Simulation summary

Ru$_{2}$MnTi (Fm$\bar{3}$m, cubic) | r2SCAN meta-GGA | calculated energy band gap: 0.00 eV